According to r²SCAN, CoGa (R-3m) (remark: the magnetic order is undecided) has a net spin moment of 0.3 Bohr magnetons per atom.
According to r2SCAN+U, KNaPu2Br8 (P2/m) has a net spin moment of 0.0 Bohr magnetons per atom.
According to HSE06, tetragonal CoPt2Sc (No. 123) has a net spin moment of 0.5 Bohr magnetons per atom.
According to r²SCAN, Ba18Sr35ZnO54 (P1) has a net spin moment of 0.0 Bohr magnetons per atom.